DFT results

DFT-r2SCAN run on Rh₃Pt (space group #221) finished: D(E_F) with spin-orbit interaction = 1.44 per eV per atom, cohesive energy including spin-orbit coupling = 5.25 eV per atom
DFT-r2SCAN run on MoPt (space group #123) finished: D(E_F) with spin-orbit interaction = 0.56 per eV per atom
DFT-r2SCAN run on Sc₂Pt₂Bi (space group #127) finished: D(E_F) with spin-orbit interaction = 0.47 per eV per atom
DFT-r2SCAN run on MoMnIrGe (space group #216) finished: D(E_F) with spin-orbit interaction = 0.33 per eV per atom
DFT-r2SCAN run on PtAuIn (space group #26) finished: D(E_F) with spin-orbit interaction = 0.30 per eV per atom
DFT-r2SCAN run on NiPtZn₂ (space group #225) finished: D(E_F) with spin-orbit interaction = 0.39 per eV per atom, cohesive energy including spin-orbit coupling = 3.57 eV per atom
DFT-r2SCAN run on Ca₂Ir₂Al (space group #71) finished: D(E_F) with spin-orbit interaction = 0.42 per eV per atom, cohesive energy including spin-orbit coupling = 4.77 eV per atom
DFT-r2SCAN run on DyPt₈P₂ (space group #12) finished: D(E_F) with spin-orbit interaction = 0.40 per eV per atom
DFT-r2SCAN run on Pt7Ge (space group Fm-3m) finished: D(E_F) with spin-orbit interaction = 0.93 per eV per atom
r2SCAN+rVV10 run on Sr₄Te₃ (space group #166) finished: D(E_F) with spin-orbit interaction = 0.19 per eV per atom
DFT-r2SCAN run on rhombohedral Th₂Fe₇ finished: D(E_F) with spin-orbit interaction = 0.76 per eV per atom
r2SCAN+rVV10 run on Mn₂PdTe₆ (space group #162) finished: D(E_F) with spin-orbit interaction = 0.38 per eV per atom
r2SCAN+rVV10 run on TaNiTe2 (space group P3m1) finished: D(E_F) with spin-orbit interaction = 0.53 per eV per atom
DFT-r2SCAN run on SrPtAgGa₂ (space group #129) finished: D(E_F) with spin-orbit interaction = 0.49 per eV per atom
DFT-r2SCAN run on AcAgPb (space group #186) finished: D(E_F) with spin-orbit interaction = 0.12 per eV per atom
r2SCAN+rVV10 run on CsIn2Bi2 (space group I4/mmm) finished: D(E_F) with spin-orbit interaction = 0.18 per eV per atom
r2SCAN+rVV10 run on Sn₆As₂TeS₃ (space group #12) finished: D(E_F) with spin-orbit interaction = 0.37 per eV per atom
DFT-r2SCAN run on Ba3Pt7Cu2 (space group R-3m) finished: D(E_F) with spin-orbit interaction = 0.41 per eV per atom
DFT-r2SCAN run on Na₃Pu₃VS₈ (space group #166) finished: D(E_F) with spin-orbit interaction = 0.67 per eV per atom
DFT-r2SCAN run on La2IrCuC (space group P4/mmm) finished: D(E_F) with spin-orbit interaction = 0.36 per eV per atom, cohesive energy including spin-orbit coupling = 5.54 eV per atom
DFT-r2SCAN run on Zr₂AuSb₃ (space group #115) finished: D(E_F) with spin-orbit interaction = 0.52 per eV per atom
DFT-r2SCAN run on Sr₃Pd₃Sn (space group #63) finished: D(E_F) with spin-orbit interaction = 0.50 per eV per atom
DFT-r2SCAN run on CaIrAs (space group #198) finished: D(E_F) with spin-orbit interaction = 0.20 per eV per atom
DFT-r2SCAN run on Ti₂VPt (space group #123) finished: D(E_F) with spin-orbit interaction = 0.69 per eV per atom, cohesive energy including spin-orbit coupling = 5.35 eV per atom